We ran r2SCAN on ordered Mg0.2Zn0.8Cu in P4/mmm and found that its C_abs/V of a small sphere in water (400–700 nm) is 24 μm²/μm³ and its C_abs/V of a small sphere in water (700–1350 nm) is 0.61 μm²/μm³.

We ran r2SCAN on Ca3Ni2Al7 in R-3m and found that its C_abs/V of a small sphere in water (400–700 nm) is 17 μm²/μm³ and its C_abs/V of a small sphere in water (700–1350 nm) is 6.2 μm²/μm³.

When Ba2AuZn in P4/mmm is calculated with r2SCAN, the C_abs/V of a small sphere in water (400–700 nm) is 41 μm²/μm³ and the C_abs/V of a small sphere in water (700–1350 nm) is 9.1 μm²/μm³.

When Ca3N in P63/mcm is calculated with r2SCAN+rVV10, the C_abs/V of a small sphere in water (400–700 nm) is 37 μm²/μm³ and the C_abs/V of a small sphere in water (700–1350 nm) is 25 μm²/μm³.

When Ca2Rh3PdAs4 in P-4m2 is calculated with r2SCAN, the C_abs/V of a small sphere in water (400–700 nm) is 28 μm²/μm³ and the C_abs/V of a small sphere in water (700–1350 nm) is 6.4 μm²/μm³.

We ran r2SCAN+rVV10 on Y4SbTe2Se in P2/m and found that its C_abs/V of a small sphere in water (400–700 nm) is 17 μm²/μm³ and its C_abs/V of a small sphere in water (700–1350 nm) is 18 μm²/μm³.

When NiRh4Ga5 in P4/mmm is calculated with r2SCAN, the C_abs/V of a small sphere in water (400–700 nm) is 17 μm²/μm³ and the C_abs/V of a small sphere in water (700–1350 nm) is 7.1 μm²/μm³.

When La5Ru2In in I4/mcm is calculated with r2SCAN, the C_abs/V of a small sphere in water (400–700 nm) is 15 μm²/μm³ and the C_abs/V of a small sphere in water (700–1350 nm) is 4.0 μm²/μm³.

When NiSbP in P21/c is calculated with r2SCAN, the C_abs/V of a small sphere in water (400–700 nm) is 9.4 μm²/μm³ and the C_abs/V of a small sphere in water (700–1350 nm) is 3.3 μm²/μm³.

When Ta2Nb2C3 in C2/m is calculated with r2SCAN, the C_abs/V of a small sphere in water (400–700 nm) is 11 μm²/μm³ and the C_abs/V of a small sphere in water (700–1350 nm) is 4.7 μm²/μm³.

When Co2Ni2Ir in C2/m is calculated with r2SCAN, the C_abs/V of a small sphere in water (400–700 nm) is 11 μm²/μm³ and the C_abs/V of a small sphere in water (700–1350 nm) is 3.3 μm²/μm³.

We ran r2SCAN on Sc2Cu2Zn3 in C2/m and found that its C_abs/V of a small sphere in water (400–700 nm) is 21 μm²/μm³ and its C_abs/V of a small sphere in water (700–1350 nm) is 4.9 μm²/μm³.

When Mg4RhIrSi2 in P-6m2 is calculated with r2SCAN, the C_abs/V of a small sphere in water (400–700 nm) is 18 μm²/μm³ and the C_abs/V of a small sphere in water (700–1350 nm) is 4.2 μm²/μm³.

We ran r2SCAN on Sc4RhPd2 in Cmmm and found that its C_abs/V of a small sphere in water (400–700 nm) is 24 μm²/μm³ and its C_abs/V of a small sphere in water (700–1350 nm) is 6.1 μm²/μm³.

When YIrCuSi2 in I-4m2 is calculated with r2SCAN, the C_abs/V of a small sphere in water (400–700 nm) is 22 μm²/μm³ and the C_abs/V of a small sphere in water (700–1350 nm) is 5.8 μm²/μm³.

We ran r2SCAN on Ba3O2F in Immm and found that its C_abs/V of a small sphere in water (400–700 nm) is 4.9 μm²/μm³ and its C_abs/V of a small sphere in water (700–1350 nm) is 56 μm²/μm³.